First-principles data

Compound, Space group, Theory, Result
trigonal Ga2CrNb3C2, #156, r²SCAN, "electrons per atom (filled shells, Ga 4p) 2.1; band centre from the Fermi level (filled shells, Ga 4p) -3.02 eV; electrons per atom (filled shells, C 2p) 3.2; band centre from the Fermi level (filled shells, C 2p) -4.65 eV"
tetragonal Cu2CaSrF8, #82, r2SCAN+U, "electrons per atom (filled shells, Cu 3d) 9.1; band centre from the valence band top (filled shells, Cu 3d) -2.28 eV; electrons per atom (filled shells, F 2p) 5.8; band centre from the valence band top (filled shells, F 2p) -1.92 eV"
CeCo5P3, Pnma, r²SCAN, "electrons per atom (filled shells, Ce 5d) 2.9; band centre from the valence band top (filled shells, Ce 5d) -3.75 eV; electrons per atom (filled shells, Ce 4f) 1.1; band centre from the valence band top (filled shells, Ce 4f) -1.23 eV; electrons per atom (filled shells, Co 3d) 7.9; band centre from the valence band top (filled shells, Co 3d) -2.35 eV"
monoclinic C14H14CdN4S2, #14, r2SCAN+rVV10, "electrons per atom (filled shells, Cd 4d) 10; band centre from the valence band top (filled shells, Cd 4d) -7.31 eV; electrons per atom (filled shells, C 2p) 2.8; band centre from the valence band top (filled shells, C 2p) -4.63 eV; electrons per atom (filled shells, N 2p) 3.9; band centre from the valence band top (filled shells, N 2p) -4.81 eV"
La2HgC2, C2/c, r²SCAN, "electrons per atom (filled shells, C 2p) 3.0; band centre from the Fermi level (filled shells, C 2p) -4.15 eV"
Ba7Ru4O15Cl2, R-3m, r²SCAN, "electrons per atom (filled shells, Ba 5p) 5.9; band centre from the Fermi level (filled shells, Ba 5p) -12.64 eV; electrons per atom (filled shells, Ru 4d) 5.7; band centre from the Fermi level (filled shells, Ru 4d) -4.54 eV; electrons per atom (filled shells, O 2p) 5.0; band centre from the Fermi level (filled shells, O 2p) -3.92 eV"
La3Ag2Al, P-3m1, r²SCAN, "electrons per atom (filled shells, Al 3p) 2.2; band centre from the Fermi level (filled shells, Al 3p) -1.28 eV"
BaMg2Ag2Ga2, R-3m, r²SCAN, "electrons per atom (filled shells, Ga 4p) 3.2; band centre from the Fermi level (filled shells, Ga 4p) -1.73 eV"